First-principles data

Task: estimate the r2SCAN+rVV10 result for CdAlBiTe in R3m.
Answer: E_form -0.25 eV/atom